DFT results

Calculations on half-Heusler TiRhSb (space group F-43m, no. 216) with r2SCAN+SOC (remark: The undoped crystal's own electrons and holes change the coefficient by 10 μV/K or more up to 10¹⁹ per cm³ at 900 K, and the second set's often at heavier doping and lower temperature too. Those values hang on the gap, and on giving electrons and holes the same relaxation time) yield a undoped Seebeck coefficient with scattering by density of states (600 K) of -282 μV/K and a undoped Seebeck coefficient with scattering by density of states (900 K) of -70 μV/K.
Calculations on In2AlAsSe3 (space group Cm) with HSE06+SOC yield a undoped Seebeck coefficient with scattering by density of states (900 K) of -735 μV/K.
Calculations on cubic lanthanum trihydride with HSE06+SOC yield a undoped Seebeck coefficient with scattering by density of states (300 K) of 358 μV/K, a undoped Seebeck coefficient with scattering by density of states (600 K) of 219 μV/K and a undoped Seebeck coefficient with scattering by density of states (900 K) of 170 μV/K.
Calculations on MgB4 (magnesium tetraboride) (space group Pnma, no. 62) with r2SCAN+SOC (remark: The undoped crystal's own electrons and holes change the coefficient by 10 μV/K or more up to 10¹⁸ per cm³ at 600 K and up to 10¹⁹ at 900 K, and the second set's often at heavier doping and lower temperature too. Those values hang on the gap, and on giving electrons and holes the same relaxation time. r2SCAN usually makes a gap too narrow. HSE06 gives these bands a gap of 0.67 eV) yield a undoped Seebeck coefficient with scattering by density of states (300 K) of 701 μV/K, a undoped Seebeck coefficient with scattering by density of states (600 K) of 372 μV/K and a undoped Seebeck coefficient with scattering by density of states (900 K) of 260 μV/K.
With r2SCAN+SOC, we obtain for BaHfS3 (barium hafnium sulfide) (space group Pnma, no. 62) a undoped Seebeck coefficient with scattering by density of states (900 K) of -811 μV/K.
With HSE06+SOC, we obtain for CuPtGaO4 (space group Imma, no. 74) a undoped Seebeck coefficient with scattering by density of states (900 K) of -781 μV/K.
With r2SCAN+SOC, we obtain for 2H-lead(II) iodide a undoped Seebeck coefficient with scattering by density of states (900 K) of -832 μV/K.
Calculations on Cu2SiSeS2 (space group Imm2) with r2SCAN+SOC (remark: The undoped crystal's own electrons and holes change the coefficient by 10 μV/K or more up to 10¹⁹ per cm³ at 600 K and up to 10²⁰ at 900 K, and the second set's often at heavier doping and lower temperature too. Those values, of which some even have their sign reversed, hang on the gap, and on giving electrons and holes the same relaxation time. r2SCAN usually makes a gap too narrow. HSE06 gives these bands a gap of 1.26 eV) yield a undoped Seebeck coefficient with scattering by density of states (300 K) of -703 μV/K, a undoped Seebeck coefficient with scattering by density of states (600 K) of -358 μV/K and a undoped Seebeck coefficient with scattering by density of states (900 K) of -260 μV/K.
With HSE06+SOC, we obtain for Cu2SiSe3 (space group Cmc2_1, no. 36) a undoped Seebeck coefficient with scattering by density of states (900 K) of -790 μV/K.
With r2SCAN+SOC, we obtain for SrZn2N2 (space group P-3m1) (remark: The undoped crystal's own electrons and holes change the coefficient by 10 μV/K or more up to 10¹⁸ per cm³ at 900 K, and the second set's often at heavier doping and lower temperature too. Those values hang on the gap, and on giving electrons and holes the same relaxation time. r2SCAN usually makes a gap too narrow. HSE06 gives these bands a gap of 1.65 eV) a undoped Seebeck coefficient with scattering by density of states (600 K) of -770 μV/K and a undoped Seebeck coefficient with scattering by density of states (900 K) of -504 μV/K.
With r2SCAN+SOC, we obtain for ScPSe4 (space group P-1, no. 2) (remark: The undoped crystal's own electrons and holes change the coefficient by 10 μV/K or more up to 10¹⁸ per cm³ at 900 K, and the second set's often at heavier doping and lower temperature too. Those values hang on the gap, and on giving electrons and holes the same relaxation time. r2SCAN usually makes a gap too narrow. HSE06 gives these bands a gap of 1.72 eV) a undoped Seebeck coefficient with scattering by density of states (600 K) of -666 μV/K and a undoped Seebeck coefficient with scattering by density of states (900 K) of -482 μV/K.
With r2SCAN+SOC, we obtain for Ca3As2P (space group P-62m, no. 189) (remark: The undoped crystal's own electrons and holes change the coefficient by 10 μV/K or more up to 10¹⁹ per cm³ at 300 K, up to 10²⁰ at 600 K and up to 10²⁰ at 900 K, and the second set's often at heavier doping and lower temperature too. Those values, of which some even have their sign reversed, hang on the gap, and on giving electrons and holes the same relaxation time. r2SCAN usually makes a gap too narrow. HSE06 gives these bands a gap of 0.37 eV) a undoped Seebeck coefficient with scattering by density of states (300 K) of -76 μV/K, a undoped Seebeck coefficient with scattering by density of states (600 K) of -73 μV/K and a undoped Seebeck coefficient with scattering by density of states (900 K) of -86 μV/K.